Simulation summary

Sn<sub>5</sub>Cs<sub>2</sub>Si<sub>3</sub>B<sub>16</sub>N<sub>16</sub>F<sub>24</sub> [No. 1] | HSE06 hybrid DFT | unit cell volume: 1074 Å³ | number of formula units Z: 1 | volume per atom: 16.28 Å³
CdY [No. 221] | PET-OMAD-S (machine-learned potential) | unit cell volume: 50.21 Å³ | number of formula units Z: 1
SnCd<sub>2</sub>Zn<sub>4</sub>O<sub>8</sub> [No. 139] | GGA-PBEsol | unit cell volume (30 atoms): 356.5 Å³ | volume per atom: 11.88 Å³
NiMo<sub>2</sub> [No. 139] | r2SCAN meta-GGA | unit cell volume: 83.16 Å³ | number of atoms in the cell: 6
Cu3Ru3Ir2 [P-3m1] | GGA-PBEsol | unit cell volume (16 atoms): 207.3 Å³
Ta<sub>2</sub>TiC<sub>2</sub> [No. 166] | r2SCAN meta-GGA | unit cell volume (hexagonal axes, 15 atoms): 185.4 Å³
SrCl<sub>2</sub>·2H<sub>2</sub>O [No. 15] | r2SCAN+rVV10 | unit cell volume (Z = 4): 469.8 Å³
Sn<sub>3</sub>S<sub>2</sub>BrCl [No. 8] | PET-OMat-S (machine-learned potential) | unit cell volume: 454.5 Å³ | number of atoms in the cell: 14 | volume per atom: 32.47 Å³
gallium(III) fluoride [No. 221] | AM05 | unit cell volume: 54.11 Å³ | number of formula units Z: 1
K<sub>2</sub>CsI<sub>3</sub> [No. 164] | GGA-PBEsol | unit cell volume: 281.8 Å³ | number of formula units Z: 1
barite-type potassium borofluoride | GGA-PBEsol | unit cell volume: 331.9 Å³ | number of formula units Z: 4
TlAsSe2 [P21/c] | MS2 | unit cell volume (Z = 16): 1780 Å³ | volume per atom: 27.81 Å³
GaInSc<sub>4</sub>Y<sub>2</sub>N<sub>8</sub> [No. 42] | GGA-PBEsol | unit cell volume (64 atoms): 769.2 Å³
AgBa<sub>2</sub>O<sub>6</sub>I [No. 225] | MACE-MPA-0 (machine-learned potential) | unit cell volume (Z = 4): 636.2 Å³
Si2CGe [P3m1] | PET-OMat-S (machine-learned potential) | unit cell volume (Z = 1): 61.15 Å³
Ga<sub>2</sub>MgBa<sub>2</sub>As<sub>4</sub> [No. 12] | SevenNet-0 (machine-learned potential) | unit cell volume: 475.4 Å³ | number of formula units Z: 2
silver subfluoride (Ag<sub>2</sub>F) [No. 164] | GGA-PBE | unit cell volume (3 atoms): 46.37 Å³
TaBiBa<sub>2</sub>O<sub>6</sub> [No. 123] | SevenNet-0 (machine-learned potential) | unit cell volume: 163.0 Å³ | number of formula units Z: 1
CaSr<sub>3</sub>Cl<sub>8</sub> [No. 221] | r2SCAN meta-GGA | unit cell volume: 331.7 Å³ | number of formula units Z: 1 | volume per atom: 27.64 Å³
Al<sub>4</sub>NiGe [No. 123] | HSE06 hybrid DFT | unit cell volume (Z = 1): 100.0 Å³
NaK<sub>7</sub>S<sub>4</sub> [No. 215] | GGA-PBEsol | unit cell volume: 381.5 Å³ | number of formula units Z: 1
GaWF<sub>6</sub> [No. 216] | r2SCAN meta-GGA (remark: doubtful) | unit cell volume (32 atoms): 580.4 Å³ | volume per atom: 18.14 Å³
Hf2N2Se [Immm] | r2SCAN meta-GGA | unit cell volume (10 atoms): 173.4 Å³
Lu<sub>6</sub>Sr<sub>2</sub>O<sub>11</sub> [No. 43] | HSE06 hybrid DFT | unit cell volume: 2108 Å³ | number of formula units Z: 8
Ba<sub>7</sub>K [No. 229] | r2SCAN meta-GGA | unit cell volume: 1062 Å³ | number of formula units Z: 2 | volume per atom: 66.38 Å³
Al<sub>6</sub>Cd<sub>4</sub>Te<sub>13</sub> [No. 217] | HSE06+D3 | unit cell volume (Z = 2): 1658 Å³
Cu<sub>5</sub>Au [No. 189] | r2SCAN meta-GGA | unit cell volume: 75.36 Å³ | number of formula units Z: 1
Ta2Nb2Mo3Pt [Pmmm] | GGA-PBEsol | unit cell volume (8 atoms): 130.6 Å³
CrMn<sub>2</sub>O<sub>6</sub> [No. 12] | r2SCAN+rVV10 | unit cell volume: 331.2 Å³ | number of atoms in the cell: 36
YSrBa<sub>2</sub> [No. 65] | GGA-PBEsol | unit cell volume: 369.3 Å³ | number of formula units Z: 2
Ge2SSe2Te [P3m1] | rVV10 | unit cell volume (6 atoms): 145.6 Å³
TiYNO<sub>2</sub> [No. 24] | r2SCANh+SOC | unit cell volume: 227.8 Å³ | number of formula units Z: 4